First-principles data

Crystal	Space group	Theory	Result
Hf3NbO8	Pm-3m	r²SCAN+rVV10	unit cell volume (12 atoms) 125.9 Å³
spinel ZnIn₂O₄	Fd3̄m	r²SCAN+U	unit-cell volume (56 atoms) 711.2 Å³; volume per atom 12.70 Å³
Ca2Ta2O7	C2/m	MACE-MPA-0 (machine-learned potential)	unit-cell volume (22 atoms) 362.8 Å³; volume per atom 16.49 Å³
ScIn3N4	P-43m	MACE-MPA-0 (machine-learned potential)	unit cell volume 126.1 Å³; number of formula units Z 1
GaBNP	P3m1	PBEsol	cell volume V 46.82 Å³; number of atoms in the cell 4
monoclinic CsPmTiSe₄	P2₁/m	r²SCAN+rVV10	volume of the conventional unit cell 443.5 Å³; number of atoms in the cell 14
orthorhombic Pb₃CdSn₂Te₆	Amm2	r2SCAN	unit cell volume 793.3 Å³; number of atoms in the cell 24; volume per atom 33.05 Å³
monoclinic MgZn₃O₄	Pm	LDA+U	volume of the unit cell 91.92 Å³; number of formula units Z 1
orthorhombic NaAcTc₂O₆	Pmn2₁	r²SCAN+rVV10	volume of the conventional unit cell (20 atoms) 243.4 Å³
monoclinic Ru₂Co₂Ni	P2/m	PBEsol	unit cell volume 118.4 Å³; number of formula units Z 2
cubic Ba₃SrCa₄	Im3̄m	r2SCAN	unit-cell volume 852.6 Å³; number of formula units Z 2
orthorhombic Sc₂LiAgSe₄	Ima2	PBEsol	volume of the unit cell 662.4 Å³; number of formula units Z 4
triclinic Lu₁₇Al₁₅O₄₈	P1̄	HSEsol	cell volume 794.4 Å³; number of atoms in the cell 80
cubic TiNiSi	F4̄3m	PBE	volume of the unit cell 173.0 Å³; number of formula units Z 4
LiGa3N3H	P3m1	HSE06	volume of the unit cell (Z = 1) 87.12 Å³
rhombohedral Lu₄SiGe₃O₁₄	R3̄m	r²SCAN+D3(BJ)	conventional cell volume (hexagonal axes, 66 atoms) 688.0 Å³; volume per atom 10.42 Å³
tetragonal Ca₂Ir₄GaSi₃	P4̄m2	r2SCAN	unit cell volume 169.7 Å³; number of formula units Z 1
monoclinic BaCa₂I₂Br₄	C2	PET-MAD-S 1.6 (machine-learned potential)	cell volume (18 atoms) 710.0 Å³
ReClF3	P4/nmm	r²SCAN+rVV10	conventional cell volume (Z = 2) 169.6 Å³; volume per atom 16.96 Å³
rhombohedral PtNiSi₄	R3̄m	TPSS	unit cell volume (hexagonal axes) 264.0 Å³; number of atoms in the cell 18
tetragonal Ta₂VFe₅B₂	P4/mbm	r2SCAN	unit cell volume (20 atoms) 217.8 Å³
Ba3FeBi2O9	P-3m1	HSE06	conventional cell volume 221.7 Å³; number of formula units Z 1
tetragonal CaZrPt₂	P4/mmm	SevenNet-l3i5 (machine-learned potential)	unit cell volume (Z = 1) 82.54 Å³
orthorhombic Ba₂Ir₂CoRhB₄	C222	vdW-DF-cx	unit cell volume (20 atoms) 331.8 Å³